compound & symmetry & functional & remark & conduction-band effective mass [m_0] \\
\hline
BiAlS3 & Ama2 & r²SCAN+rVV10 & - & 0.52 \\
tetragonal La4Cu4O4SSe3 & P4mm, no. 99 & r²SCAN & - & 0.57 \\
tetragonal La2MoO6 & I-42m, no. 121 & rMS-RPBEl & doubtful & 2.18 \\
monoclinic Rb5PaO5 & C2/c, no. 15 & r²SCAN & - & 0.80 \\
SrCa5Te6 & C2/m & v2-sregTM & doubtful & 0.37 \\
monoclinic Sr2SnF8 & Cm, no. 8 & r²SCAN & - & 0.84 \\
monoclinic MgAgAlSe3 & Cc, no. 9 & GGA-PBEsol & doubtful: it relaxed to a cell whose proportions differ from the given one's by over 8% & 0.14 \\
monoclinic BaPbTiSe4 & P2_1/m, no. 11 & vdW-DF3-opt1 & doubtful & 0.64 \\
tetragonal Fr2KPdF6 & I4/mmm, no. 139 & r²SCAN & - & 40.00 \\
monoclinic Na2SmBiSe4 & P2/m, no. 10 & r²SCAN+rVV10 & - & 0.31 \\
orthorhombic BaIn2Te4 & Cccm, no. 66 & HSE06 with spin-orbit coupling where it matters, over all directions & - & 0.29 \\
CsO3 & P21/c & r²SCAN & - & 14.00 \\
tetragonal Sr2SnO4 (strontium orthostannate) & P4_2/ncm, no. 138 & r²SCAN & - & 0.41 \\
monoclinic Pm2MgTiO6 & P2_1/c, no. 14 & r²SCAN & - & 3.10 \\
monoclinic Tl2Ba4O6(CO3) & Cm, no. 8 & r²SCAN & - & 0.69 \\
orthorhombic InAl5SbAs5 & Pmm2, no. 25 & GGA-PBEsol & - & 0.17 \\
α-Hg2MoO4 & C2/c & r²SCAN+rVV10 & - & 0.64 \\
triclinic Y2Te5O13 & P-1, no. 2 & r²SCAN+rVV10 & - & 1.30 \\
LaPaSe4 & P4/mmm & r²SCAN+rVV10 & - & 3.00 \\
trigonal CsU(AsO4)2 & P-3m1, no. 164 & r²SCAN+U & - & 3.10 \\
triclinic Li4PTe & P-1, no. 2 & r²SCAN & - & 0.26 \\
triclinic C16H14ClNO4 & P-1, no. 2 & r²SCAN+rVV10 & - & 7.70 \\
rhombohedral Rb4Ce3PuS8 & R-3m, no. 166 & r²SCAN+rVV10 & - & 19.00 \\
orthorhombic Sc2CrSbO8 & Cmmm, no. 65 & r²SCAN+U & - & 3.20 \\